Computed values

1. UCo2In (Fm-3m): r2SCAN+SOC (remark: doubtful) total spin moment 0.37 μB per formula unit